DFT results

Na2CaTeI2 (I4/mmm, #139) / r²SCAN+rVV10 / magnetic moment: 0.00 μB/formula unit
Li16MgFe8B7O32 (P1, #1) / HSE (remark: the magnetic order is undecided) / magnetic moment: 9.00 μB/formula unit
MnGe3O8 (Immm, #71) / r²SCAN / magnetic moment: 0.00 μB/formula unit
Fe8Ga (I4/mmm, #139) / r²SCAN / magnetic moment: 20.94 μB/formula unit
Cr2VF6 (P21/c) / r²SCAN+U / magnetic moment: 11.00 μB/formula unit
AsS2 (C2, #5) / r²SCAN / magnetic moment: 0.00 μB/formula unit
B2 AuZn / GGA-PBE / magnetic moment: 0.00 μB/formula unit
CsRuO3 (P63/mmc, #194) / HSE / magnetic moment: 0.00 μB/formula unit